First-principles data

When LaRuSi3 (Fmm2) is calculated with HISS, the mean density of states in a window of roughly ±0.4 eV centred on E_F is 0.289 states/eV per atom.
When VSnS₃Se (Ima2) (+2% (001) biaxial strain) is calculated with HSE (remark: doubtful: the cells may be in different spin or electronic states, so their differences needn't come from the stated change), the mean density of states in a window of roughly ±0.4 eV centred on E_F is 0.302 states/eV per atom, the spin polarisation near the Fermi level is 34.31 % and the maximum local spin moment is 1.466 Bohr magnetons.
When Nb₂WReS₈ (Pmm2) (ordering with Pmm2 symmetry, 0% of pairs unlike) is calculated with rev-vdW-DF2, the mean density of states in a window of roughly ±0.4 eV centred on E_F is 0.471 states/eV per atom.
When HfMoGe (Pnma) (+0.5% biaxial strain in the (010) plane) is calculated with HISS, the mean density of states in a window of roughly ±0.4 eV centred on E_F is 0.300 states/eV per atom, the E_strained − E_unstrained is 0.728 meV/atom and the mean biaxial stress (tension positive) is 1.443 GPa.
We ran GGA-PBEsol on HfOsP (P31m) and found that its mean density of states in a window of roughly ±0.4 eV centred on E_F is 0.452 states/eV per atom.
When Hf3NbC2Si2 (P-3m1) (P-3m1 order with 17% unlike pairs) is calculated with WC, the mean density of states in a window of roughly ±0.4 eV centred on E_F is 0.407 states/eV per atom.
We ran HSE on a neutral Nb vacancy in TiNbCo4Al2 (P-4m2) (32-atom cell) and found that its mean density of states in a window of roughly ±0.4 eV centred on E_F is 0.531 states/eV per atom.
We ran r²SCAN on Pd at the Mo position (PdMo) in rhombohedral molybdenum diboride (x_Pd = 12.5%) and found that its mean density of states in a window of roughly ±0.4 eV centred on E_F is 0.351 states/eV per atom.
When a neutral In antisite on the Au site (InAu) in Au₃In₄ (I-43d) (supercell of 28 atoms) is calculated with rMS-RPBEl, the mean density of states in a window of roughly ±0.4 eV centred on E_F is 0.337 states/eV per atom.
We ran LDA on CdSn₂As₂ (R-3m) and found that its mean density of states in a window of roughly ±0.4 eV centred on E_F is 0.313 states/eV per atom.
We ran r²SCAN on Sr substituting for Eu in EuPtGe (P213) (1 in 8) and found that its mean density of states in a window of roughly ±0.4 eV centred on E_F is 1.959 states/eV per atom, its spin polarisation near the Fermi level is 88.15 %, its total spin magnetic moment of the cell is 48.63 Bohr magnetons and its maximum local spin moment is 6.867 Bohr magnetons.
We ran BEEF-vdW on TiV₅ (P2/m) and found that its mean density of states in a window of roughly ±0.4 eV centred on E_F is 1.733 states/eV per atom.
We ran r²SCAN on PdPtZn₁₀ (C2/m) and found that its mean density of states in a window of roughly ±0.4 eV centred on E_F is 0.233 states/eV per atom.
We ran r²SCAN on a neutral vanadium antisite on the Au site in V₂MoAu (P4/mmm) (supercell of 32 atoms) and found that its mean density of states in a window of roughly ±0.4 eV centred on E_F is 1.023 states/eV per atom.
We ran GGA-PBEsol on ScTi₂Cr₃ (P4/mmm) (+1.2% (001) biaxial strain) (remark: doubtful) and found that its mean density of states in a window of roughly ±0.4 eV centred on E_F is 1.269 states/eV per atom, its maximum local spin moment is 2.499 Bohr magnetons, its E_strained − E_unstrained is 2.527 meV/atom and its mean biaxial stress (tension positive) is 2.534 GPa.
We ran GGA-PBEsol on Sc₂Zn₃Si (Fmmm) and found that its mean density of states in a window of roughly ±0.4 eV centred on E_F is 0.551 states/eV per atom.
We ran rev-vdW-DF2 on Ba₂CrNbS₄O₂ (I4/mmm) (remark: not the ground state) and found that its mean density of states in a window of roughly ±0.4 eV centred on E_F is 0.199 states/eV per atom, its spin polarisation near the Fermi level is 70.06 % and its maximum local spin moment is 2.663 Bohr magnetons.
We ran r²SCAN on SnPbS₄ (I422) and found that its mean density of states in a window of roughly ±0.4 eV centred on E_F is 0.029 states/eV per atom and its alloy formation enthalpy from the I4/mcm parent compounds PbS₂ and SnS₂ is 2.125 meV/atom.
When Cr2InGaO8 (Imm2) is calculated with r²SCAN+rVV10, the mean density of states in a window of roughly ±0.4 eV centred on E_F is 0.297 states/eV per atom, the spin polarisation near the Fermi level is 99.82 % and the maximum local spin moment is 1.384 Bohr magnetons.
When Cu at the Ag position (CuAg) in Mg₃Ag₂Ga₉ (C2/m) (1 out of 4) is calculated with GGA-PBEsol, the mean density of states in a window of roughly ±0.4 eV centred on E_F is 0.295 states/eV per atom.
When Ga₃N₂As (P3m1) is calculated with r²SCAN+D3(BJ), the mean density of states in a window of roughly ±0.4 eV centred on E_F is 0.082 states/eV per atom.
We ran r²SCAN on a neutral H interstitial in MnFeBr4 (R-3m) (24-atom cell) (remark: doubtful: the cell, or its vacuum, may be too small for this result) and found that its mean density of states in a window of roughly ±0.4 eV centred on E_F is 0.104 states/eV per atom.
We ran GGA-PBEsol on Mn at the Ir position (MnIr) in rutile iridium dioxide (1 out of 8) and found that its mean density of states in a window of roughly ±0.4 eV centred on E_F is 0.476 states/eV per atom, its spin polarisation near the Fermi level is -0.60 %, its total spin magnetic moment of the cell is 2.097 Bohr magnetons and its maximum local spin moment is 2.236 Bohr magnetons.
When Pb at the In position (PbIn) in Mg₃Au₂In (Pmc2₁) (1 out of 4) is calculated with vdW-DF2, the mean density of states in a window of roughly ±0.4 eV centred on E_F is 0.311 states/eV per atom.
When a neutral Sb vacancy (VSb) in Zr₅Sb₃Se (P6₃/mcm) (supercell of 36 atoms) is calculated with OFR2, the mean density of states in a window of roughly ±0.4 eV centred on E_F is 0.623 states/eV per atom.
When a neutral Al vacancy (VAl) (next to 6 Al and 6 Cr) in TiCrAlC (P-6m2) (supercell of 32 atoms) is calculated with HISS, the mean density of states in a window of roughly ±0.4 eV centred on E_F is 0.215 states/eV per atom, the spin polarisation near the Fermi level is -11.92 %, the total spin magnetic moment of the cell is 16.87 Bohr magnetons and the maximum local spin moment is 2.492 Bohr magnetons.
When Nb at the Ti position (NbTi) in titanium monosilicide (Cmmm) (1 out of 16) is calculated with GGA-PBEsol, the mean density of states in a window of roughly ±0.4 eV centred on E_F is 0.594 states/eV per atom.
We ran HSE12 on Hf₄AuSnN₂ (P-6m2) and found that its mean density of states in a window of roughly ±0.4 eV centred on E_F is 0.260 states/eV per atom.
We ran GGA-PBEsol on Os2BC3 (Fmm2) and found that its mean density of states in a window of roughly ±0.4 eV centred on E_F is 0.381 states/eV per atom, its Hill-averaged shear modulus G_H is 106.7 GPa, its E_Hill is 274.5 GPa, its ν (Hill average) is 0.286, its longitudinal acoustic velocity (polycrystalline average) is 5.377 km/s and its polycrystalline transverse sound velocity is 2.945 km/s.
When Al at the Zn position (AlZn) in Mg₃Cu₂Zn₂P₄ (P-3m1) (1 out of 8) is calculated with HISS, the mean density of states in a window of roughly ±0.4 eV centred on E_F is 0.110 states/eV per atom.
We ran GGA-PBEsol on PbSn₂HgSe₄ (Imma) (ordering with Imma symmetry, 62% of pairs unlike) (remark: doubtful) and found that its mean density of states in a window of roughly ±0.4 eV centred on E_F is 0.283 states/eV per atom.
We ran GGA-PBEsol on Co2NiAgAl4 (C2/m) and found that its mean density of states in a window of roughly ±0.4 eV centred on E_F is 0.481 states/eV per atom.